Calculated properties

DFT-r2SCAN run on strontium trisulfide in P-421m finished: nearest-neighbour spacing d(S–S) = 2.08 angstrom, minimum Sr–S interatomic distance = 3.10 angstrom
r²SCAN+SOC run on germanous oxide in Pbcm, hole transport finished: maximum S²σ/τ at 300 K = 9.6 ×10¹⁰ W/(m K² s), maximum S²σ/τ at 600 K = 23 ×10¹⁰ W/(m K² s), maximum S²σ/τ at 900 K = 40 ×10¹⁰ W/(m K² s)